Simulation summary

- BaZrS3 (space group P63/mmc): GGA-PBEsol cell volume 243.2 Å³, number of formula units Z 2, volume per atom 24.32 Å³
- La2OS2 (space group P4/nmm): rVV10 cell volume (Z = 2) 245.8 Å³